Simulation summary

## Mo3W3Sn2 (No. 148)
HSE06 hybrid DFT results
volume: 16.4 Å³/atom

## Ag2TiF6 (No. 162)
DFT (PBEsol) results
volume: 14.3 Å³/atom